r²SCAN gives the (11-1) surface of KTlAl2As4S10 in P1 (remark: perhaps lowered by a distortion) a γ_surf of 0.39 J m⁻².

r²SCAN gives the (001) surface of Ag2P2O7 in C2/m (terminated by half a layer of Ag over 2 O) a γ_surf of 0.54 J m⁻².

r²SCAN predicts that the (011) surface of SrGd2BeO5 in Pna21 (remark: may be polar) has a γ_surf of 1.23 J m⁻².

r²SCAN predicts that the (30-31) surface of Ti3Si in P6_3/mmc has a γ_surf of 2.06 J m⁻².

SevenNet-0 (machine-learned potential) gives the (11-20) surface of InTi4MgN2 in P-6m2 (d_slab = 7.6 Å) a γ_surf of 1.60 J m⁻².

r²SCAN gives the (11-22) surface of hexagonal niobium disilicide a γ_surf of 2.22 J m⁻².

r²SCAN predicts that the (10-11) surface of Al4SiCN4 in R3m (remark: may be polar) has a γ_surf of 2.91 J m⁻².

GGA-PBEsol gives the (100) surface of LaIr2Ga2 in P4/nmm (6.4 Å film) a γ_surf of 1.55 J m⁻².

HISS+SOC gives the (11-20) surface of ZrMo2SiC4 in P3m1 (5.1 Å film) (remark: doubtful: it includes the strain energy of another functional's geometry) a γ_surf of 2.19 J m⁻².

r²SCAN gives the (001) surface of Co4Fe3Mn2 in I4/mmm a γ_surf of 1.53 J m⁻².

r²SCAN gives the (100) surface of Ca2Zr3O8 in C2/m a γ_surf of 0.80 J m⁻².

LDA gives the (11-20) surface of Zr2N2Te in P6_3/mmc (d_slab = 7.3 Å) (remark: doubtful: it includes the strain energy of another functional's geometry) a γ_surf of 1.41 J m⁻².

r²SCAN gives the (2-1-16) surface of ScZn2SbO6 in R3 (remark: may be polar) a γ_surf of 1.51 J m⁻².

r²SCAN predicts that the (150) surface of PtMnB in Cmcm has a γ_surf of 1.82 J m⁻².

r²SCAN predicts that the (110) surface of Mo3W in P4/mmm (terminated by Mo3W over Mo3W) has a γ_surf of 3.14 J m⁻².

r²SCAN predicts that the (010) surface of GaEu3O in P2_1/m has a γ_surf of 0.72 J m⁻².

r²SCAN gives the (100) surface of V4SiSb2 in I4/mcm (terminated by half a layer of Sb over V, half a layer of Sb and V) a γ_surf of 1.85 J m⁻².

GGA-PBEsol predicts that the (11-20) surface of ZnLaSi in P6_3/mmc (d_slab = 4.2 Å) has a γ_surf of 1.35 J m⁻².

r²SCAN predicts that the (110) surface of AlCs3Ge2O7 in C2/c (terminated by half a layer of Cs4O2 over Ge) has a γ_surf of 0.40 J m⁻².

r²SCAN+U predicts that the (11-26) surface of TcTi2Mn3O9 in P3c1 (remark: may be polar) has a γ_surf of 1.44 J m⁻².

r²SCAN gives the (001) surface of Ga4Sb2O9 in Pbam a γ_surf of 0.77 J m⁻².

r²SCAN+U predicts that the (0001) surface of Cr2O3 in R-3c (ending in Cr over 3 O) has a γ_surf of 1.91 J m⁻².

GGA-PBEsol gives the (101) surface of Pd5HfSc4 in P4/mmm (d_slab = 12.8 Å) a γ_surf of 1.85 J m⁻².

r²SCAN gives the (10-11) surface of Co6HfGe6 in P6/mmm (terminated by 2 Ge over 3 Co) a γ_surf of 1.65 J m⁻².